Compound; Space group; Functional; Average Bader volume per In atom [Å^3]; Average Bader volume per Se atom [Å^3]; Average Bader volume per O atom [Å^3]; Average Bader volume per F atom [Å^3]
orthorhombic InSe2O5F; No. 20; r2SCAN; 11.6; 15.5; 14.8; 15.9